Compound; Space group; Method; Result
Cd2ZnSe2S; Cmc21; r2SCAN with spin–orbit coupling; "SOC-induced split-off energy of the valence band 0.26 eV; SOC-induced valence-band spin splitting 0.00 meV; spin-splitting energy ΔE (CB) 0.00 meV"
Li2AgAuI4; I-42m; r2SCAN with spin–orbit coupling; "SOC-induced split-off energy of the valence band 0.41 eV; SOC-induced valence-band spin splitting 13 meV; k-linear spin-splitting coefficient of the valence band 0.32 eV Å; spin-splitting energy ΔE (CB) 0.00 meV; spin-splitting coefficient α for conduction electrons 0.09 eV Å"
Rb2KRhF6; Fm-3m; r2SCAN with spin–orbit coupling; "SOC-induced split-off energy of the valence band 0.24 eV; SOC-induced valence-band spin splitting 0.00 meV; k-linear spin-splitting coefficient of the valence band 0.00 eV Å; spin-splitting energy ΔE (CB) 0.00 meV; spin-splitting coefficient α for conduction electrons 0.00 eV Å"
BaSrInNbO6; F-43m; r2SCAN with spin–orbit coupling; "SOC-induced split-off energy of the valence band 0.018 eV; SOC-induced valence-band spin splitting 0.00 meV; spin-splitting energy ΔE (CB) 0.00 meV"